{"compound": "MoO6RbSb", "space_group": "Ima2", "method": "AMSET without the carriers' screening of phonons (r2SCAN's bands fitted to HSE06's, with spin-orbit coupling)", "μe (AMSET, 600 K) [cm² V⁻¹ s⁻¹]": 0.0, "AMSET power factor at 600 K and optimal electron doping [μW/(cm K²)]": 0.9, "n-type Seebeck coefficient S (10¹⁹ cm⁻³, 600 K, AMSET) [μV/K]": -561, "maximum n-type thermoelectric figure of merit at 600 K for an assumed κL": 0.05, "second-best-axis μn at 600 K computed with AMSET [cm² V⁻¹ s⁻¹]": 0.0, "polar optical phonon scattering rate of electrons in the pure crystal at 600 K [per ps]": 1051.7}